Simulation summary

| Crystal | Symmetry | System | Theory | Calculated E_gap [eV] |
|---|---|---|---|---|
| C14H14N4O6 | P-1, No. 2 | under an applied pressure of 1.5 GPa | RS-DDH | 4.8 |
| Ga4SiO8 | C2/m, No. 12 | - | DFT-HSE06 | 4.6 |
| SrTiIrO6 | P312, No. 149 | - | DFT-r2SCAN | 0.9 |
| CeAgCl5 | C2/c | - | DFT-HSE06 | 2.1 |